Within HSE06, Ge$_{2}$Bi$_{2}$Te$_{5}$ (Cm) (biaxially strained by +1.6% in the (100) plane) is found to have a longest Bi–neighbour distance in the first coordination sphere of 3.399 Å and a strain perpendicular to the (100) plane of -0.668 %.